According to DFT (r2SCAN), Pd5Pt4In4 (space group I4/m) has a mean imaginary part of the interband dielectric function from 800 to 2500 nm of 38.